Computed values

Crystal  Symmetry  Method  Result
Cd₄SeTe₃  Amm2, #38  r²SCAN  volume of the conventional unit cell 537.8 Å³; number of formula units Z 2
TlNbOCl4  C2  r²SCAN+rVV10  unit cell volume (14 atoms) 333.3 Å³
AgTcO(PO₄)  Pna2₁, #33  r²SCAN  cell volume (32 atoms) 401.0 Å³; volume per atom 12.53 Å³
CuTi₂As₃  P4̄m2, #115  HSE  unit cell volume (6 atoms) 95.66 Å³
Mo2RuAl3  P63/mmc  MACE-MPA-0 (machine-learned potential)  conventional cell volume 175.5 Å³; number of atoms in the cell 12
Th3FePt2Pb3  P-6  r²SCAN  unit cell volume (Z = 1) 212.8 Å³
cinnabar-type HgTe  -  GGA-PBEsol  volume of the conventional unit cell (Z = 3) 179.8 Å³; volume per atom 29.96 Å³
ScAsS  Pnma  r²SCAN  volume of the conventional unit cell 237.0 Å³; number of atoms in the cell 12
Cu₂ZnSnS₄  Pmc2₁, #26  r²SCAN+SOC  unit cell volume 318.7 Å³; number of formula units Z 2; volume per atom 19.92 Å³
ordered In₀.₈Al₀.₂As₀.₂Sb₀.₈  R3m, #160  HISS  conventional cell volume (hexagonal axes, 30 atoms) 958.1 Å³
Sr₂CrN₃  P1̄, #2  PET-OMat-S (machine-learned potential)  unit cell volume 190.0 Å³; number of atoms in the cell 12
CuSiP₂  I4̄2d, #122  GGA-PBEsol  cell volume V (Z = 4) 280.0 Å³
Sr₂Au₆Ge  Fm3̄m, #225  PET-MAD-S 1.6 (machine-learned potential)  cell volume 808.8 Å³; number of formula units Z 4
RbLu(SO4)2  P2/c  r²SCAN  unit cell volume (24 atoms) 337.4 Å³; volume per atom 14.06 Å³
NaS  Pmm2, #25  r²SCAN  volume of the conventional unit cell 216.9 Å³; number of atoms in the cell 8; volume per atom 27.11 Å³
ordered LiGaSe₁.₅Te₀.₅  C2, #5  r²SCAN  conventional cell volume 399.4 Å³; number of atoms in the cell 16
Sr₂Pd₃  Immm, #71  r²SCAN  unit-cell volume 233.5 Å³; number of formula units Z 2
VWNbS₆  Cm, #8  rev-vdW-DF2  cell volume 321.8 Å³; number of atoms in the cell 18
Li₂PdI₆  P3̄1m, #162  r²SCAN+rVV10  unit-cell volume (Z = 1) 274.5 Å³
cubic CdF₂  -  r²SCAN  cell volume 156.5 Å³; number of formula units Z 4
Ba₃ZnNb₂O₉  P3̄m1, #164  r²SCAN  cell volume 206.4 Å³; number of atoms in the cell 15
ZnLa₃O  Pm3̄m, #221  SCAN  unit cell volume (5 atoms) 125.2 Å³
Mg3TeSe2  Cmcm  r²SCAN+rVV10  volume of the conventional unit cell (24 atoms) 534.5 Å³; volume per atom 22.27 Å³
MgAl2Se4  P-42m  rev-vdW-DF2  cell volume (7 atoms) 176.2 Å³
K2PdF4  C2/m  rev-vdW-DF2  volume of the conventional unit cell 243.5 Å³; number of atoms in the cell 14
Pd6AgAu3In2  Cm  MS-PBEl  unit cell volume (Z = 2) 389.5 Å³
BP  P6₃/mmc, #194  rev-vdW-DF2  unit-cell volume 63.42 Å³; number of atoms in the cell 4; volume per atom 15.86 Å³
BaCa11(O2)6F12  P1  r²SCAN  unit-cell volume (Z = 1) 487.4 Å³
TiTa2  I4/mmm  r²SCAN+SOC  volume of the conventional unit cell 106.2 Å³; number of atoms in the cell 6
NaAcSn₂Br₈  P2/m, #10  r²SCAN+rVV10  unit cell volume (Z = 1) 422.8 Å³
24R-ZnS  -  CHGNet 0.3.0+D3(BJ) (machine-learned potential)  cell volume V (hexagonal axes, 48 atoms) 938.7 Å³
Ca2HfZrSb4  P2/m  HSE  cell volume V (8 atoms) 224.1 Å³